Computed values

r2SCAN+U run on Ba3FeF9 (Pnma) finished: effective density of states in the valence band at room temperature = 2.2e+21 cm^-3, splitting between the top valence band and the next same-spin band = 0.00 eV, energy separation between the spin-up and spin-down valence-band maxima = 0.06 eV
r2SCAN run on Zr2Ti5Ni2Zn (P4/mbm) finished: ⟨V_Bader⟩(Zr) = 19.1 Å3, ⟨V_Bader⟩(Ti) = 13.4 Å3, ⟨V_Bader⟩(Ni) = 20.7 Å3, ⟨V_Bader⟩(Zn) = 22.2 Å3
HISS run on (10-11) Au3Ag2Sn3 surface (P6_3/mcm), 11.2-Å-thick slab finished: calculated band gap = 0.0 eV
r2SCAN run on Sc2Ir5GaB2 (P4/mbm) finished: density of states at the Fermi energy including spin-orbit interaction = 0.11 per eV per atom
r2SCAN run on LaYNi4In2 (Pmm2) finished: Drude plasma frequency = 3.57 eV, root-mean-square Fermi velocity = 4.45 ×10⁵ m/s, product of resistivity and mean free path = 18.3 ×10⁻¹⁶ Ω m², minimum unscreened plasma frequency = 3.17 eV, largest intraband plasma frequency = 4.06 eV, resistivity × MFP along the best axis = 14.1 ×10⁻¹⁶ Ω m²
HSE06 run on YScSe3 (C2/m), magnesium-on-scandium substitution, Wyckoff position 2d (0, 0.5, 0.5) finished: (0/-) level relative to the valence band maximum = 0.01 eV, (0/-) level's depth below the conduction band minimum = 1.43 eV
r2SCAN+rVV10 run on NaTl2IrCl6 (Fm-3m) finished: dNN(Ir–Cl) = 2.34 Å, dNN(Na–Cl) = 2.64 Å, dNN(Tl–Cl) = 3.53 Å
r2SCAN+U shifted to the HSE06 gap run on Mn(PO4)F (P2_1/c) finished: long-wavelength refractive index = 2.07, high-frequency dielectric constant = 4.28, RI at 589 nm = 2.23, double refraction at long wavelengths = 0.094, refractive-index anisotropy at 589 nm = 0.133, threshold energy for direct absorption of 1 per micrometer = 2.54 eV
r2SCAN shifted to the HSE06 gap run on Mg3ZrTi2N6 (C2/m) finished: long-wavelength refractive index = 2.89, high-frequency dielectric constant = 8.32, RI at 589 nm = 3.22, double refraction at long wavelengths = 0.333, refractive-index anisotropy at 589 nm = 0.466, threshold energy for direct absorption of 1 per micrometer = 2.74 eV
r2SCAN run on C14 Laves phase DyMg2 (P6_3/mmc) finished: temperature coefficient of resistance (TCR) at room temperature = 0.35 % per K, electrical resistivity at 77 K = 9.5 μΩ cm, ρ_wire (8 nm, 300 K, best of three axes) = 63 μΩ cm, current-weighted electron mean free path at room temperature = 3.7 nm, τ_Drude (300 K) = 9.2 fs, electronic part of the thermal conductivity at room temperature derived from the electrical resistivity via the W–F law = 15 W/(m K)
r2SCAN run on VMn2Al5 (I4/mmm) finished: μ_0M_s = 0.48 T, spin polarization of the density of states at the Fermi level = -47 %
r2SCAN run on NaLiPtF6 (P-31c) finished: me* in the ab plane = 23 m_0, c-axis electron effective mass = 5.6 m_0
r2SCAN run on BaBiAlO4 (P2_1/m) finished: average self-force constant of Ba = 93 N/m, average self-force constant of Bi = 279 N/m, average self-force constant of Al = 447 N/m, average self-force constant of O = 196 N/m
r2SCAN+rVV10 run on In (101)/PtCoO2 (0001) interface finished: work of separation per unit area = 4.33 J m⁻², smallest cross-interface atomic separation = 2.54 Å, contact potential difference Φ(In) − Φ(PtCoO2) = -1.29 eV
r2SCAN run on Ti8MoAl2 (C2/m) finished: number of 3d electrons per titanium atom in filled states = 2.9, band center ε_3d − EF of occupied Ti states = -1.24 eV, number of 4d electrons per molybdenum atom in filled states = 5.5, band center ε_4d − EF of occupied Mo states = -1.68 eV, number of 3p electrons per aluminum atom in filled states = 2.7, band center ε_3p − EF of occupied Al states = -2.36 eV
r2SCAN run on (10-11) Mo6Fe7 mu phase surface, top layer Mo, then Fe finished: sphere-integrated magnetisation of the outermost iron atoms = 3.08 μ_B